{"formula": "CdZn₄Se₅", "sg": "No. 119", "case": "cadmium on the zinc site (Cd_Zn), lattice site 4e (0, 0, 0.39), growth environment where the defect forms most readily", "xc": "r2SCAN with HSE06 band edges", "E_form (E_F at midgap) [eV]": 0.09}
{"formula": "RuAl₂Si", "sg": "No. 63", "xc": "r2SCAN", "heat of formation [eV/atom]": -0.37}
{"formula": "BaCoSi₂", "sg": "No. 59", "xc": "r2SCAN", "V/N [Å³/atom]": 20.2}
{"formula": "Hg₃CdS₄", "sg": "No. 121", "case": "cadmium-site lithium (Li_Cd)", "xc": "r2SCAN+rVV10 with HSE06 band edges", "(1+/1-) CTL above the VBM [eV]": 0.18, "(1+/1-) CTL below the CBM [eV]": 0.64}